At the r2SCAN level, In₄P₂BiSb in Pm, #6 (Pm atomic arrangement with 83% mixed pairs) shows a total energy with respect to the Pmm2-ordered phase of 0.776 meV per atom.